Computed values

strontium silver fluoride SrAg₃F₁₂ (space group R3̄c) by DFT-r2SCAN => volume 13.6 Å3/atom
NiAs-type NiBi by DFT-r2SCAN => relative increase in electrical resistivity with temperature at 300 K 0.35 % per K, specific electrical resistance at 77 K 1.9 μΩ·cm, resistivity of a 8 nm nanowire along the most favorable of the three axes at 300 K 21 μΩ·cm, 300 K current-weighted mean free path of conduction electrons 10 nm, Drude momentum relaxation time at 300 K 12 fs, electronic contribution to the thermal conductivity at 300 K (Wiedemann–Franz law) 72 W/m-K
Si1 Te4 Zr1 (space group Cmc2₁), at T = 600 K by r2SCAN+rVV10 => phonon thermal conductivity along the a axis 4.2 W/m-K, phonon thermal conductivity along b 0.60 W/m-K, lattice thermal conductivity κl in the c direction 1.5 W/m-K
B2 K2 O6 Zr1 (space group R3̄m) by DFT-r2SCAN => bulk elastic modulus 78 GPa
NbMo2Ir (space group Ama2) by DFT-PBEsol => volume 15.6 Å3/atom
ordered Sc₀.₅Al₀.₅N (space group Pmc2₁) by DFT-r2SCAN => u_rms(N) along a at 298 K 0.069 Å, root mean square displacement (RMSD) of N along the crystallographic b axis at 298 K 0.067 Å, N c-axis RMS displacement at 298 K 0.076 Å
silver copper osmium chloride AgCuOsCl₆ (space group P3̄1c) by DFT-r2SCAN => ΔEf -0.63 eV/atom
Cl2 Se2 Th1 (space group C2/m), biaxial ε∥ = -3%, (001) plane by MACE-MPA-0+D3(BJ) (machine-learned potential) => min. optical phonon freq. at Γ (imag. as negative) 53.18 cm-1
PrAuSb2 (space group P4/nmm) by optB86b-vdW => calculated density 9.52 g/cc, energy relative to competing phases 21 meV atom⁻¹, total density of states (TDOS) at EF 0.34 per eV per atom
rubidium lead neptunium selenide Rb₃PbNp₃Se₈ (space group R3̄m) by r2SCAN+rVV10 => distance to the convex hull 10 meV atom⁻¹, cohesion energy 4.33 eV/atom, calculated density 6.04 g/cc
film of Sb(0001) on LaPO₄(010) by r2SCAN+rVV10 (remark: this method failed a lab check: a work of adhesion's change between two substrates) => ideal work of separation 0.26 J m⁻², min(W_sep, 2γ_metal) 0.26 J m⁻², Young's contact angle 99 °
AlPS3Se (space group P1), +1.6% biaxial strain in the (001) plane, other dimensions held by WC => calculated minimum direct band gap 2.016 eV
spinel CuIn₅S₈ by DFT-r2SCAN => electron Fröhlich coupling constant 0.401, binding energy of the electron polaron 15 meV, polaron mass for electrons 0.14 m₀, average LO phonon energy 37 meV
Fr2Na3Br5 (space group C2/m) by DFT-PBEsol (remark: doubtful) => harmonic average of the effective mass of holes over crystal directions 1.348 m₀
Al(111) on a Xe(111) substrate by r2SCAN+rVV10 with HSE06 band edges (remark: this method failed a lab check: a barrier's change between two metals on one substrate) => n-type SBH 2.95 eV, p-type SBH 4.02 eV
Ca3 N1 Sb2 Sc1 (space group Immm) by GAM => DOS within ~0.4 eV of EF 0.123 states/eV per atom
C₆H₁₆Cl₂P₂Sn (space group P1̄) by r2SCAN+rVV10 => distance to the convex hull 18 meV atom⁻¹, cohesion energy 3.90 eV/atom, calculated density 1.93 g/cc, energy of formation including the spin-orbit interaction -0.312 eV/atom
lithium tin oxide Li₂SnO₃ (space group P3₁12) by DFT-r2SCAN => calculated density 5.23 g/cc, energy relative to competing phases 8 meV atom⁻¹, cohesion energy 4.54 eV/atom; vs observed: Li2SnO3 (β, C2/c): density = 4.98 g/cm³ (single crystal, X-ray density, X-ray diffraction)
AlSe2 (space group P-1) by r2SCAN+D3(BJ) => volume 25.9 Å3/atom
MnFe2Sn3 (space group Cmmm) by DFT-PBEsol => volume 17.3 Å3/atom
yttrium titanium oxide Y₂Ti₃O₉ (space group P2₁2₁2₁) by an optimally tuned hybrid with spin-orbit coupling => calculated band gap 4.65 eV
Ba-Sr-Mg compound Ba₂SrMg (space group P4/mmm) by DFT-r2SCAN => position of the reflectivity dip 510 nm, reflectivity at the dip 43 %
YTi2Ge2 (space group I4/mmm) by DFT-r2SCAN => maximum sphere-projected spin moment 0.72 μB
Pt1 Sb1 Si1 (space group Pbca), at T = 300 K by DFT-r2SCAN => phonon frequency below which 50% of the heat is carried for a grain size of 100 nm 73 cm-1, phonon frequency below which 90% of the heat is carried for a grain size of 100 nm 122 cm-1
tantalum sulfide TaS₂ (space group R3̄m), -0.8% uniaxial deformation along [11̄00] by r2SCAN+D3(BJ) => avg. transverse strain εT 0.148 %
ErNi4P2 (space group P42/mnm) by DFT-r2SCAN => hyperbolic window width 0.00 eV, mean ε2 over 800–2500 nm (interband only, no Drude term) 41
Cr2IrB2 (space group Immm) by r2SCAN + spin-orbit coupling => anisotropy constant K 10.1 MJ/m³, MCA energy 1.7 meV per magnetic atom
murdochite-type Mg₆MnO₈, neutral vacant oxygen site (5-fold site), 30 atoms per supercell by DFT-PBEsol => M_tot per cell 6 μB, max. atomic spin moment ms 2.828 μB
Ba1 Mo2 O14 P3 (space group Cc) by r2SCAN+U and HSE06 => elastic constant C11 90.5 GPa, elastic constant C12 31.4 GPa, elastic constant C13 34.9 GPa, elastic constant C22 100 GPa, elastic constant C23 27.1 GPa, elastic constant C33 160 GPa
Cd3 Hg2 S4 Se1 (1110) surface (space group I4̄m2), terminated by Cd3 Hg2 S4 Se1 over Cd3 Hg2 S4 Se1 by r2SCAN+rVV10 => surface formation energy 0.47 J m⁻²
strontium nickel arsenide SrNiAs (space group P6̄m2) by DFT-r2SCAN => volume 21.5 Å3/atom
Ba8NiIn2 (space group C2/m) by DFT-r2SCAN => calculated density 4.11 g/cc